Computed values

Calculations on Hf2FePdSb2 (space group I-42d) with PET-OMat-S (machine-learned potential) yield a conventional cell volume of 479.3 Å³ and a number of formula units Z of 4. With rVV10, we obtain for In$_2$Te$_3$ (space group Imm2) a conventional cell volume of 372.1 Å³ and a number of formula units Z of 2. With r2SCAN, we obtain for Ba3YB24 (space group P4/mmm) a conventional cell volume (28 atoms) of 300.4 Å³ and a volume per atom of 10.73 Å³. With PBE, we obtain for cubic SrTiO3 (space group Pm-3m) a conventional cell volume of 61.20 Å³ and a number of atoms in the cell of 5.